Simulation summary

Q: What does r2SCAN with HSE06 band edges give for a chlorine-on-sulfur substitution (Cl_{S}) in iron sulfarsenide (P21/c)?
A: The transition level above valence band (+1/0) is 0.68 eV and the transition level below conduction band (+1/0) is 0.60 eV.

Q: What does hybrid DFT (HSE06) give for a lithium-on-calcium substitution (Li_{Ca}) in calcium silicon nitride (Pbca) (site 8c at 0.24 0.51 0.57) (remark: further charges may be stable)?
A: The transition level above valence band (0/-1) is 0.31 eV and the transition level below conduction band (0/-1) is 4.43 eV.

Q: What does hybrid DFT (HSE06) give for the hydrogen interstitial (H_{i}) in YZnPO (R-3m)?
A: The transition level above valence band (+1/-1) is 0.24 eV and the transition level below conduction band (+1/-1) is 1.80 eV.

Task: estimate the r2SCAN with HSE06 band edges result for Cd vacancy in Mg4CdS5 (I-4m2).
Answer: transition level above valence band (+4/+3) 0.01 eV, transition level below conduction band (+4/+3) 3.73 eV, transition level above valence band (+3/+2) 0.06 eV, transition level below conduction band (+3/+2) 3.67 eV, transition level above valence band (-1/-2) 2.10 eV and transition level below conduction band (-1/-2) 1.64 eV

Q: What does r2SCAN+rVV10 with HSE06 band edges give for an oxygen self-interstitial (O_{i}) in dehydroxylated pyrophyllite (Al2Si4O11) (P-1) (remark: further charges may be stable)?
A: The transition level above valence band (0/-1) is 2.34 eV, the transition level below conduction band (0/-1) is 3.77 eV, the transition level above valence band (-1/-2) is 3.64 eV and the transition level below conduction band (-1/-2) is 2.48 eV.

Task: estimate the r2SCAN with HSE06 band edges result for a gallium self-interstitial (Ga_{i}) in silver thiogallate (Pna21) (remark: further charges may be stable).
Answer: transition level above valence band (+1/0) 2.35 eV and transition level below conduction band (+1/0) 0.03 eV

Q: What does DD-RSH-CAM give for Ta on Bi's site in BiSbTe3 (P2/m) (remark: further charges may be stable)?
A: The transition level above valence band (+2/+1) is 0.29 eV, the transition level below conduction band (+2/+1) is 0.20 eV, the transition level above valence band (+1/0) is 0.42 eV and the transition level below conduction band (+1/0) is 0.07 eV.

Q: What does r2SCAN with HSE06 band edges give for Se on P's site in MoFe2P12 (Pbcn) (site 8d at 0.09 0.44 0.36) (remark: further charges may be stable)?
A: The transition level above valence band (+1/0) is 0.62 eV and the transition level below conduction band (+1/0) is 0.02 eV.

Q: What does hybrid DFT (HSE06) give for interstitial F in amorphous LaAlO3 (mean over sites) (remark: this method failed its lab check; a learned potential made the glass; the carrier often lies away from the defect)?
A: The transition level above valence band (0/-1) is 1.15 eV and the transition level below conduction band (0/-1) is 4.12 eV.

Q: What does PBE0 give for the vacancy–sodium complex (V_{Ca}–Na_{Ca}) in calcium fluoride (Fm-3m) (remark: Na_Ca–v_Ca(-3) may not be converged)?
A: The transition level above valence band (-2/-3) is 3.13 eV.

Q: What does r2SCAN+rVV10 with HSE06 band edges give for a fluorine-on-sulfur substitution (F_{S}) in Ge4SeS3 (P-1) (site 2i at 0.3 0.81 0.85)?
A: The transition level above valence band (+1/-1) is 0.90 eV and the transition level below conduction band (+1/-1) is 0.73 eV.

Task: estimate the r2SCAN with HSE06 band edges result for a niobium-on-molybdenum substitution (Nb_{Mo}) in dibismuth trimolybdenum dodecaoxide (P21/c) (site 4e at 0.42 0.65 0.11) (remark: further charges may be stable).
Answer: transition level above valence band (+2/-1) 0.71 eV and transition level below conduction band (+2/-1) 2.97 eV

Q: What does r2SCAN+rVV10 with HSE06 band edges give for a samarium-on-potassium substitution (Sm_{K}) in cubic potassium antimonide (Fm-3m) (site 8c at 0.25 0.25 0.25) (remark: further charges may be stable; 4f levels left out)?
A: The transition level above valence band (+2/+1) is 1.42 eV, the transition level below conduction band (+2/+1) is 0.05 eV, the transition level above valence band (+1/0) is 1.46 eV and the transition level below conduction band (+1/0) is 0.01 eV.

Task: estimate the hybrid DFT (HSE06) result for an arsenic self-interstitial (As_{i}) in holmium orthoarsenate (I41/amd) (remark: 4f levels left out).
Answer: transition level above valence band (0/-1) 4.51 eV and transition level below conduction band (0/-1) 1.56 eV

Q: What does r2SCAN with HSE06 band edges give for a nitrogen-on-selenium substitution (N_{Se}) in Cu2CdGeSe2S2 (Fmm2)?
A: The transition level above valence band (0/-1) is 0.08 eV and the transition level below conduction band (0/-1) is 1.14 eV.

Task: estimate the r2SCAN with HSE06 band edges result for an iron-on-beryllium substitution (Fe_{Be}) in BeCN2 (I-42d).
Answer: transition level above valence band (-2/-3) 4.93 eV and transition level below conduction band (-2/-3) 0.87 eV

Task: estimate the r2SCAN+rVV10 with HSE06 band edges result for Te vacancy in CuInTe2 (I-42d).
Answer: transition level above valence band (0/-1) 0.81 eV, transition level below conduction band (0/-1) 0.21 eV, transition level above valence band (-1/-2) 0.93 eV and transition level below conduction band (-1/-2) 0.09 eV

Q: What does r2SCAN+rVV10 with HSE06 band edges give for interstitial O in CsAgO (I4/mmm) (remark: further charges may be stable)?
A: The transition level above valence band (0/-1) is 1.10 eV, the transition level below conduction band (0/-1) is 1.64 eV, the transition level above valence band (-1/-2) is 2.40 eV and the transition level below conduction band (-1/-2) is 0.35 eV.

Task: estimate the hybrid DFT (HSE06) result for an oxygen-site vacancy (V_{O}) in LaY7O12 (C2/c) (site 8f at 0.13 0.36 0.03).
Answer: transition level above valence band (+2/+1) 3.08 eV, transition level below conduction band (+2/+1) 2.49 eV, transition level above valence band (+1/0) 4.12 eV, transition level below conduction band (+1/0) 1.45 eV, transition level above valence band (0/-1) 5.16 eV and transition level below conduction band (0/-1) 0.41 eV

Q: What does DD-RSH-CAM give for an iodine-site vacancy (V_{I}) in C11H10Cu2I2N2S (P-1) (site 2i at 0.4 0.23 0.56)?
A: The transition level above valence band (+1/0) is 3.31 eV and the transition level below conduction band (+1/0) is 1.02 eV.

Q: What does r2SCAN with HSE06 band edges give for Si on Sb's site in Ba2LaSbO6 (R-3)?
A: The transition level above valence band (+3/+2) is 0.12 eV, the transition level below conduction band (+3/+2) is 5.74 eV, the transition level above valence band (+2/+1) is 1.25 eV, the transition level below conduction band (+2/+1) is 4.61 eV, the transition level above valence band (0/-1) is 1.60 eV and the transition level below conduction band (0/-1) is 4.26 eV.

Task: estimate the DD-RSH-CAM result for S vacancy in InSb2S4Cl (C2/m) (site 4i at 0.04 0 0.22) (remark: further charges may be stable).
Answer: transition level above valence band (+2/-2) 1.56 eV and transition level below conduction band (+2/-2) 0.76 eV

Q: What does hybrid DFT (HSE06) give for the nickel interstitial (Ni_{i}) in PZT 50/50 (R3m) (remark: further charges may be stable)?
A: The transition level above valence band (+1/0) is 3.79 eV and the transition level below conduction band (+1/0) is 0.10 eV.

Task: estimate the hybrid DFT (HSE06) result for the yttrium–carbon complex (Y_{Hf}–C_{O}) in baddeleyite-type hafnia (remark: C_O–Y_Hf(+5) has rearranged away from the named sites; C_O–Y_Hf(+5) may not be converged).
Answer: transition level above valence band (+5/+3) 2.30 eV and transition level below conduction band (+5/+3) 3.38 eV

Task: estimate the r2SCAN with HSE06 band edges result for a bismuth-on-silicon substitution (Bi_{Si}) in alpha-quartz silicon dioxide (P3221).
Answer: transition level above valence band (0/-1) 3.91 eV and transition level below conduction band (0/-1) 3.87 eV

Q: What does r2SCAN with HSE06 band edges give for antisite magnesium on the ruthenium sublattice (Mg_{Ru}) in LiMg2RuH7 (P63/mmc)?
A: The transition level above valence band (+2/0) is 2.75 eV and the transition level below conduction band (+2/0) is 1.80 eV.

Q: What does DD-RSH-CAM give for O vacancy in CaWO4 (I41/a) (remark: further charges may be stable)?
A: The transition level above valence band (+2/+1) is 3.35 eV, the transition level below conduction band (+2/+1) is 3.99 eV, the transition level above valence band (+1/0) is 4.60 eV and the transition level below conduction band (+1/0) is 2.74 eV.

Task: estimate the hybrid DFT (HSE06) result for a fluorine-on-selenium substitution (F_{Se}) in rock-salt calcium selenide (Fm-3m).
Answer: transition level above valence band (+1/0) 2.86 eV and transition level below conduction band (+1/0) 0.11 eV

Q: What does hybrid DFT (HSE06) give for an antimony-on-tellurium substitution (Sb_{Te}) in BiSiTe3 (R-3) (remark: further charges may be stable)?
A: The transition level above valence band (+1/-1) is 0.04 eV and the transition level below conduction band (+1/-1) is 1.20 eV.

Q: What does hybrid DFT (HSE06) give for a phosphorus self-interstitial (P_{i}) in InAl3P4 (P-43m) (remark: further charges may be stable)?
A: The transition level above valence band (+3/+1) is 0.00 eV, the transition level below conduction band (+3/+1) is 2.41 eV, the transition level above valence band (+1/-1) is 1.62 eV and the transition level below conduction band (+1/-1) is 0.79 eV.

Task: estimate the r2SCAN+rVV10 with HSE06 band edges result for a fluorine self-interstitial (F_{i}) in ZrSnF6 (P2/c).
Answer: transition level above valence band (+1/-1) 1.78 eV and transition level below conduction band (+1/-1) 3.24 eV

Q: What does r2SCAN with HSE06 band edges give for antisite zinc on the yttrium sublattice (Zn_{Y}) in Y2ZnO4 (C2/m) (site 4i at 0.11 0 0.45)?
A: The transition level above valence band (0/-1) is 1.12 eV and the transition level below conduction band (0/-1) is 3.50 eV.